Simulation summary

hexagonal Co5Cu (#187) | SevenNet-l3i5 (machine-learned potential) | volume: 11 Å³/atom